## BaCaY4O8 (F-43m)
LDA results
volume of the conventional unit cell: 901.6 Å³
number of atoms in the cell: 56

## BaGdO2 (R-3m)
PBEsol results
volume of the conventional unit cell (hexagonal axes): 201.6 Å³
number of formula units Z: 3

## HgV4Te8 (F-43m)
r2SCAN+rVV10 results
volume of the conventional unit cell: 1389 Å³
number of formula units Z: 4

## HfOS (P213)
r2SCAN+rVV10 results
volume of the conventional unit cell (Z = 4): 181.7 Å³

## In6Ga4Al2As9N3 (P3m1)
PET-MAD-S 1.6 (machine-learned potential) results
volume of the conventional unit cell: 534.9 Å³
number of atoms in the cell: 24

## SiO2 (Cc)
PBE results
volume of the conventional unit cell: 379.4 Å³
number of formula units Z: 8

## ordered NaCl0.8Br0.2 (I4/mmm)
r2SCAN results
volume of the conventional unit cell (20 atoms): 459.0 Å³

## Lu4SiCCl4 (P2/m)
r2SCAN+D3(BJ) results
volume of the conventional unit cell (Z = 1): 220.0 Å³

## Ti2CoAl3 (R-3m)
LDA results
volume of the conventional unit cell (hexagonal axes, Z = 3): 253.3 Å³

## Ce3NpO8 (R-3m)
r2SCAN results
volume of the conventional unit cell (hexagonal axes, Z = 3): 481.3 Å³
volume per atom: 13.37 Å³

## Li2BiPO6 (R3)
MACE-MPA-0 (machine-learned potential) results
volume of the conventional unit cell (hexagonal axes, Z = 3): 323.4 Å³
volume per atom: 10.78 Å³

## Sr2CoAuP (P4/mmm)
PET-OMat-S (machine-learned potential) results
volume of the conventional unit cell (5 atoms): 139.4 Å³